Computed values

compound	symmetry	functional	result
Ca2MnO3Cl	P4/nmm, tetragonal	DFT (r2SCAN)	conventional cell volume (14 atoms) 201.0 Å³; volume per atom 14.36 Å³
HgGa6GeAs8	F-43m, cubic	r2SCAN+rVV10	conventional cell volume 1493 Å³; number of atoms in the cell 64
CsRbPa2Se6	Fm-3m, cubic	r2SCANh	conventional cell volume 1325 Å³; number of formula units Z 4
MnFe4Ni5	P2/m, monoclinic	DFT-PBEsol	conventional cell volume (Z = 1) 107.2 Å³